DFT results

At the r2SCAN+D4 level, HfMo<sub>6</sub>S<sub>14</sub>Br<sub>6</sub>Cl<sub>6</sub> [R-3m, No. 166] shows a conventional cell volume (hexagonal axes) of 2569 Å³, a number of atoms in the cell of 99 and a volume per atom of 25.95 Å³.
According to r2SCAN+rVV10, La2O2(SO4) [C2/c] has a conventional cell volume of 489.2 Å³ and a number of formula units Z of 4.
According to rev-vdW-DF2, B3N [Cmmm] has a conventional cell volume of 238.1 Å³ and a number of formula units Z of 4.
According to DFT-r2SCAN, SrY<sub>4</sub>Si<sub>3</sub>O<sub>13</sub> [P6<sub>3</sub>, No. 173] has a conventional cell volume of 524.2 Å³ and a number of formula units Z of 2.
According to DFT-PBE, Zr<sub>5</sub>Pb<sub>3</sub>C [P6<sub>3</sub>/mcm, No. 193] has a conventional cell volume (Z = 2) of 382.3 Å³ and a volume per atom of 21.24 Å³.
According to PBE+U, Fe<sub>2</sub>GeO<sub>5</sub> [I4<sub>1</sub>/amd, No. 141] has a conventional cell volume of 399.7 Å³ and a number of atoms in the cell of 32.
At the r2SCAN+rVV10 level, Rb<sub>3</sub>GeS<sub>3</sub> [C2/m, No. 12] shows a conventional cell volume of 959.3 Å³ and a number of formula units Z of 4.
According to SevenNet-0 (machine-learned potential), BaMgPH [P4/nmm, No. 129] has a conventional cell volume (Z = 2) of 188.7 Å³.
At the PBE+D3 level, MgCuPCl [P4/mmm, No. 123] shows a conventional cell volume (4 atoms) of 70.46 Å³.
At the PET-MAD-S 1.6 (machine-learned potential) level, Sc<sub>2</sub>AlN<sub>3</sub> [P-3m1, No. 164] shows a conventional cell volume (Z = 1) of 61.55 Å³.
According to DFT-r2SCAN, Zn(OH)F [P21] has a conventional cell volume (16 atoms) of 159.8 Å³.
At the r2SCAN+rVV10 level, AcSbOSe<sub>2</sub> [P4/nmm, No. 129] shows a conventional cell volume of 250.2 Å³ and a number of formula units Z of 2.
At the DFT-r2SCAN level, Y<sub>5</sub>S<sub>7</sub> [C2/m, No. 12] shows a conventional cell volume of 549.8 Å³, a number of atoms in the cell of 24 and a volume per atom of 22.91 Å³.
According to r2SCAN+rVV10, ScGaN<sub>2</sub> [P3m1, No. 156] has a conventional cell volume of 46.48 Å³ and a number of formula units Z of 1.
At the N12 level, KNa<sub>2</sub>AuSe<sub>2</sub> [Pnnm, No. 58] shows a conventional cell volume of 324.3 Å³ and a number of formula units Z of 2.
According to AM05, SnCuGe [F-43m, No. 216] has a conventional cell volume of 231.2 Å³ and a number of formula units Z of 4.
According to DFT-r2SCAN, ordered SrGe<sub>0.75</sub>Si<sub>0.25</sub> [Pmm2, No. 25] has a conventional cell volume of 228.1 Å³ and a number of atoms in the cell of 8.
At the DFT-PBEsol level, MnIrGa<sub>2</sub> [I4/mmm, No. 139] shows a conventional cell volume of 108.3 Å³, a number of atoms in the cell of 8 and a volume per atom of 13.54 Å³.
According to DFT-HSE06, ordered Sc<sub>0.25</sub>Ga<sub>0.25</sub>Al<sub>0.5</sub>N [Pmm2, No. 25] has a conventional cell volume (8 atoms) of 92.61 Å³ and a volume per atom of 11.58 Å³.
At the DFT-PBE level, SrAgGe [P6<sub>3</sub>/mmc, No. 194] shows a conventional cell volume (6 atoms) of 158.6 Å³ and a volume per atom of 26.43 Å³.
According to HISS, TaNbSiC<sub>3</sub> [P3m1, No. 156] has a conventional cell volume (6 atoms) of 75.93 Å³.
According to r2SCAN+rVV10, Ta<sub>7</sub>BiP [Pmmn, No. 59] has a conventional cell volume of 340.0 Å³ and a number of atoms in the cell of 18.
At the PET-OMAD-S (machine-learned potential) level, PbZn2PSb [P4mm] shows a conventional cell volume (5 atoms) of 122.9 Å³.
At the PET-OMAD-S (machine-learned potential) level, YScNi2Bi2 [P-4m2] shows a conventional cell volume of 124.1 Å³, a number of atoms in the cell of 6 and a volume per atom of 20.69 Å³.